Calculated properties

Q: What does r2SCAN give for tetragonal Ca2 La1 Zn2 (space group P4/mbm)?
A: The mean Ca Bader volume is 17.3 Å³, the mean La Bader volume is 38.6 Å³ and the mean Zn Bader volume is 35.3 Å³.

Task: estimate the r2SCAN+rVV10 result for tetragonal Cl1 Cs2 I5 Pa1 (space group I4mm).
Answer: mean Cs Bader volume 42.1 Å³, mean Pa Bader volume 21.5 Å³, mean I Bader volume 51.5 Å³ and mean Cl Bader volume 38.3 Å³

Q: What does r2SCAN+rVV10 give for Fr3Ca2Cl7 (space group I4/mmm)?
A: The mean Fr Bader volume is 43.2 Å³, the mean Ca Bader volume is 12.7 Å³ and the mean Cl Bader volume is 34.4 Å³.

Q: What does r2SCAN give for orthorhombic Ba1 Cd1 F7 Sc1 (space group Cmcm)?
A: The mean Ba Bader volume is 22.8 Å³, the mean Cd Bader volume is 13.6 Å³, the mean Sc Bader volume is 8.0 Å³ and the mean F Bader volume is 13.3 Å³.

Task: estimate the r2SCAN+rVV10 result for Tl4Y3NpSe8 (space group R-3m).
Answer: mean Tl Bader volume 30.7 Å³, mean Y Bader volume 15.4 Å³, mean Np Bader volume 21.9 Å³ and mean Se Bader volume 34.0 Å³

Q: What does r2SCAN+rVV10 give for monoclinic C4H7BrINS2 (space group Cc)?
A: The mean C Bader volume is 8.7 Å³, the mean H Bader volume is 5.9 Å³, the mean N Bader volume is 10.4 Å³, the mean S Bader volume is 26.4 Å³, the mean I Bader volume is 41.6 Å³ and the mean Br Bader volume is 39.0 Å³.

Task: estimate the r2SCAN result for cubic Ru3 Sm2 Sn5 (space group I-43m).
Answer: mean Sm Bader volume 18.8 Å³, mean Ru Bader volume 20.6 Å³ and mean Sn Bader volume 23.0 Å³

Task: estimate the r2SCAN result for CaMgAu6 (space group Pmm2).
Answer: mean Ca Bader volume 11.5 Å³, mean Mg Bader volume 5.8 Å³ and mean Au Bader volume 21.8 Å³